PBEsol predicts that MgLaAgIn (space group F-43m) has an average DOS within approximately ±0.4 eV of the Fermi level of 0.425 states/eV per atom.

MS-PBEl predicts that the Ir-Pd-Al compound IrPd3Al4 (space group R3) has an average DOS within approximately ±0.4 eV of the Fermi level of 0.383 states/eV per atom.

vdW-DF-C09 gives TiFeIrGa (space group F-43m) an average DOS within approximately ±0.4 eV of the Fermi level of 0.366 states/eV per atom.

SCAN+rVV10 predicts that a Sb_{W} center (site 2 of 3) in TaW3N4 (tantalum tungsten nitride) (space group Pmm2) (1 in 12) has an average DOS within approximately ±0.4 eV of the Fermi level of 0.321 states/eV per atom.